Crystal	Space group	System	Theory	Result	experiment
cubic antiperovskite Ca3AuN	-	-	r2SCAN meta-GGA	E above hull 34 meV/atom; cohesive energy 3.74 eV/atom; density of states at the Fermi level 0.49 per eV per atom; Sommerfeld parameter γ from the bare DOS at EF 5.75 mJ/(mol K²); theoretical density 4.96 g/cm³; heat of formation with spin-orbit effects included -0.859 eV/atom	-
Mg2GeSiN4	Pmn21	-	r2SCAN meta-GGA	heat capacity Cv at 50 K 7.2 J/(mol K); heat capacity Cv at 100 K 32.8 J/(mol K); heat capacity Cv at 200 K 88.8 J/(mol K); heat capacity Cv at 298 K 128.0 J/(mol K); heat capacity Cv at 600 K 175.2 J/(mol K); heat capacity Cv at 1000 K 190.4 J/(mol K)	-
Zr2InSb3	P-4m2	-	r2SCAN meta-GGA	E above hull 43 meV/atom; cohesive energy 4.15 eV/atom; density of states at the Fermi level 0.35 per eV per atom; Sommerfeld parameter γ from the bare DOS at EF 4.98 mJ/(mol K²); theoretical density 7.64 g/cm³; heat of formation with spin-orbit effects included -0.586 eV/atom	-
Ca2Ni4PtAs3	P-4m2	-	r2SCAN meta-GGA	E above hull 83 meV/atom; cohesive energy 4.35 eV/atom; density of states at the Fermi level 0.70 per eV per atom; Sommerfeld parameter γ from the bare DOS at EF 16.4 mJ/(mol K²); theoretical density 7.56 g/cm³; heat of formation with spin-orbit effects included -0.641 eV/atom	-
Na2PtTe2	Cmc21	-	r2SCAN+rVV10, harmonic	maximum phonon energy ħω_max (r²SCAN) 216 cm-1; vibrational contribution to the entropy at 298 K using the r²SCAN functional 214.0 J/(mol K); frequency of the most unstable phonon mode from r2SCAN (negative, or 0 if all modes are stable) 0 cm-1; RMS displacement of Te along one axis at 0 K (r2SCAN) 0.0413 Å; tellurium phonon band centre ωav (r2SCAN) 111 cm-1; ⟨F⟩_Te (r²SCAN) 112 N/m	-
Cs2NaErF6 double perovskite	-	-	r2SCAN meta-GGA	heat capacity Cv at 50 K 83 J/(mol K); heat capacity Cv at 100 K 153 J/(mol K); heat capacity Cv at 200 K 209 J/(mol K); heat capacity Cv at 298 K 229 J/(mol K); heat capacity Cv at 600 K 244 J/(mol K); heat capacity Cv at 1000 K 247 J/(mol K)	-
Sr3SF3	R-3	-	r2SCAN meta-GGA	heat capacity Cv at 50 K 42.0 J/(mol K); heat capacity Cv at 100 K 102.9 J/(mol K); heat capacity Cv at 200 K 149.8 J/(mol K); heat capacity Cv at 298 K 162.4 J/(mol K); heat capacity Cv at 600 K 171.5 J/(mol K); heat capacity Cv at 1000 K 173.6 J/(mol K)	-
Ba5Tm8Zn4O21	I4/m	-	r2SCAN meta-GGA	heat capacity Cv at 50 K 167 J/(mol K); heat capacity Cv at 100 K 399 J/(mol K); heat capacity Cv at 200 K 676 J/(mol K); heat capacity Cv at 298 K 798 J/(mol K); heat capacity Cv at 600 K 904 J/(mol K); heat capacity Cv at 1000 K 931 J/(mol K)	-
BaPt5Au7	Imm2	-	r2SCAN meta-GGA	E above hull 30 meV/atom; cohesive energy 4.42 eV/atom; density of states at the Fermi level 0.45 per eV per atom; Sommerfeld parameter γ from the bare DOS at EF 13.8 mJ/(mol K²); theoretical density 17.06 g/cm³; heat of formation with spin-orbit effects included -0.221 eV/atom	-
Mg4Ag15In	P4/mmm	-	r2SCAN meta-GGA	E above hull 5 meV/atom; cohesive energy 2.72 eV/atom; density of states at the Fermi level 0.29 per eV per atom; Sommerfeld parameter γ from the bare DOS at EF 13.6 mJ/(mol K²); theoretical density 8.61 g/cm³	-
cubic SrRuO3	Pm-3m	double counting: following, bands: pbesol, kelvin: 600	PBEsol+DMFT at 600 K with no U on the anions, paramagnetic	gap in the paramagnetic DMFT spectral function 0.0 eV; mass enhancement m*/m from DFT+DMFT 1.38; Sommerfeld constant per formula unit calculated within DMFT 22.0 mJ/(mol K²); largest long-lived local moment along one axis in paramagnetic DMFT 0.50 μ_B; largest DMFT instantaneous local moment m_inst along the spin quantisation axis 1.53 μ_B	SrRuO3 (Pnma): Sommerfeld coefficient = 33 mJ/(mol K²); SrRuO3 (phase not stated): band gap = 0 eV (metallic, no gap)
HfFe4Sb	F-43m	-	r2SCAN meta-GGA	E above hull 85 meV/atom; cohesive energy 4.72 eV/atom; density of states at the Fermi level 0.21 per eV per atom; Sommerfeld parameter γ from the bare DOS at EF 2.94 mJ/(mol K²); theoretical density 9.97 g/cm³; heat of formation with spin-orbit effects included -0.122 eV/atom	-
3R-niobium(IV) selenide (NbSe2)	-	-	PBEsol+DMFT	Sommerfeld coefficient 7.881 mJ/(mol K²)	NbSe2 (2H, P63/mmc): Sommerfeld coefficient = 18.51 mJ/(mol K²)
YbNiSi2	Cmcm	-	r2SCAN meta-GGA	heat capacity Cv at 50 K 21.6 J/(mol K); heat capacity Cv at 100 K 50.0 J/(mol K); heat capacity Cv at 200 K 79.2 J/(mol K); heat capacity Cv at 298 K 89.2 J/(mol K); heat capacity Cv at 600 K 96.8 J/(mol K); heat capacity Cv at 1000 K 98.8 J/(mol K)	-
Ag6TaVS8	P-4m2	-	r2SCAN+rVV10	vibrational contribution to the entropy at 50 K 118 J/(mol K); vibrational contribution to the entropy at 100 K 243 J/(mol K); vibrational contribution to the entropy at 200 K 438 J/(mol K); vibrational contribution to the entropy at 298 K 578 J/(mol K); vibrational contribution to the entropy at 600 K 842 J/(mol K); vibrational contribution to the entropy at 1000 K 1043 J/(mol K)	-
NbCo6Al5	Cmmm	-	r2SCAN meta-GGA	E above hull 39 meV/atom; cohesive energy 4.87 eV/atom; density of states at the Fermi level 0.34 per eV per atom; Sommerfeld parameter γ from the bare DOS at EF 9.6 mJ/(mol K²); theoretical density 6.69 g/cm³	-